Computed values

MgTi4Mn2 [#139], j: 0.57, double counting: fixed, bands: r2scan, kelvin: 600 / r²SCAN+DMFT at 600 K with J = 0.57 eV and a fixed double counting / magnetic ions' share of the states at the poorer edge of the gap by DMFT, taken as 0 if there is no gap or a wide band sets it 0.00 %
WSi [P4/nmm], Bi substituting for Si, 1 in 16 / HSE / substitution energy 4.2 eV
Ta2PdSe2S4 [#12] / r²SCAN+rVV10 / nearest neighbours (Pd–S) 2.33 Å / nearest neighbours (Pd–Se) 2.46 Å / nearest neighbours (Ta–S) 2.48 Å
LiPtF6 [#148] / r²SCAN / cohesive energy with spin-orbit coupling 3.42 eV/atom
Sr6GaRu2O12 [#12], temp. 300 K / r²SCAN / median free path (heat carriers) 29 nm / median speed (heat carriers) 3.1 km/s / median lifetime (heat carriers) 9.0 ps
La2Pd8P [#38] / r²SCAN / absorption of a small sphere in water (400 to 700 nm) 16 μm²/μm³ / absorption of a small sphere in water (700 to 1350 nm) 4.6 μm²/μm³
Cu2CdGeSeTe3 [#8], -0.75% (001) biaxial strain / MACE-MPA-0 (machine-learned potential) / lowest optical phonon at the zone centre (negative if imaginary) 45.26 cm⁻¹
Sc5Pt4Al [P4/mmm] / r²SCAN / width of hyperbolic range 0.00 eV / mean interband ε2 from 800 to 2500 nm 27
GdTbO2Se [#156] / r²SCAN (remark: 4f levels left out) / energy above hull 1 meV/atom / density 7.98 g/cm³ / net moment without the 4f moments of Tb 0.00 μB per formula unit
AgBi2InS5 [Cmc21], Bi on Ag's site, in the growth that favours it most / r²SCAN with HSE06 band edges / formation energy with Fermi level in mid gap 0.65 eV
C7H5BrO2 [#14] / r²SCAN+rVV10 / energy above hull 215 meV/atom / cohesive energy 5.14 eV/atom / density 1.98 g/cm³
LaRuP2 [#11] / r²SCAN / formation energy -1.2 eV per atom
amorphous 25.6La2O3·24.8Nb2O5·49.6TiO2 / r²SCAN with HSE06's shift (remark: a learned potential made the glass) / calculated Tauc gap 4.300 eV / refractive index at 633 nm 2.185
Sc2Mg3Au2Zn [#115] / r²SCAN / states at the Fermi level per eV per atom of its element (Sc 3d) 1.14 / states at the Fermi level per eV per atom of its element (Au 5d) 0.064 / states at the Fermi level per eV per atom of its element (Zn 3d) 0.013
BaMnIrO6 [P312] / r²SCAN+U / energy above hull 0.0 meV/atom / density 6.13 g/cm³ / formation energy with spin-orbit coupling -1.809 eV/atom
CaAg2GeF8 [#65], (0 1 0) surface, 11.4 Å thick layer / HSE / surface ionization energy 7.6 eV
YCu4Ga6 [P-6m2] / r²SCAN / nearest neighbours (Cu–Ga) 2.46 Å / nearest neighbours (Y–Ga) 3.12 Å
In2TaCl6 [#139] / r²SCAN+rVV10 / energy above hull 46 meV/atom / cohesive energy 3.74 eV/atom / density 4.37 g/cm³ / formation energy with spin-orbit coupling -1.343 eV/atom
Mo2CrAl3Ge3 [Fdd2], double counting: fixed, bands: pbesol, kelvin: 600 / PBEsol+DMFT at 600 K with a fixed double counting / magnetic ions' share of the states at the poorer edge of the gap by DMFT, taken as 0 if there is no gap or a wide band sets it 0.00 %
CaSn2Bi [#123] / r²SCAN+rVV10 / states at Fermi level with spin-orbit coupling 0.57 per eV per atom
Fe2CoAs2P4 [Pbca], (100) surface, no spin / r²SCAN / surface energy 1.0 J/m²
CaPdIO6 [#163] / HSE / calculated least direct gap 2.18 eV
Rb4Ce3PuSe8 [#166] / r²SCAN+rVV10 / energy above hull 0.0 meV/atom / cohesive energy 4.57 eV/atom / density 5.21 g/cm³ / formation energy with spin-orbit coupling -1.961 eV/atom
Mg2Sn(110) on top of LaNbO4(110) / r²SCAN+rVV10 with HSE06 band edges / valence offset (film less substrate) 4.17 eV / conduction offset (film less substrate) -1.05 eV